Calculated properties

- PtZrVS$_{6}$ (P3m1, no. 156), fixed HfZrPtS$_{6}$ cell: rVV10 magnetic moment per atom 0.1 μ_B/atom
- cubic CaZrO3 (Pm-3m): MS2 ΔE$_{f}$ -3.2 eV per atom [observed: CaZrO3 (perovskite, Pnma): formation enthalpy = -1766.9 kJ/mol, or -3.6625 eV/atom (298.15 K)]
- K2NiF4-type CoSr$_{2}$O$_{4}$: DFT (r2SCAN) mean atomic volume 13 Å³ per atom
- ErCsSiS$_{4}$ (P2$_{1}$2$_{1}$2$_{1}$, no. 19): r2SCAN+rVV10 n(Cs 5p) per atom summed over filled states 6.0, cesium 5p band centre (filled states only, valence band top at zero) -7.37 eV, n(Er 5d) per atom summed over filled states 1.7, n(Si 3p) per atom summed over filled states 2.2, n(S 3p) per atom summed over filled states 4.8, sulfur 3p band centre (filled states only, valence band top at zero) -1.82 eV
- Ti$_{3}$RhS$_{6}$ (R$\bar{3}$, no. 148), (11$\bar{2}$0) facet: DFT (r2SCAN) electron work function 5.4 eV
- AuLaBaSeS$_{2}$ (Cmcm, no. 63), Mg$_{\mathrm{La}}$ defect: r2SCAN+rVV10 with HSE06 band edges charge-state transition level (+/0) referenced to the VBM 0.26 eV, donor ionization energy (+/0) 2.17 eV, acceptor ionization energy (0/-) 0.28 eV, charge-state transition level (0/-) under the CBM 2.15 eV
- C18H22CuN4O8S2 (P-1): r2SCAN+rVV10 opposite-spin valence band edge below the VBM 1.09 eV, opposite-spin CBM relative to the overall CBM 0.00 eV
- Au$_{2}$Ba (I4$_{1}$/amd, no. 141): DFT (r2SCAN) density of states at the Fermi level with spin-orbit coupling 0.41 per eV per atom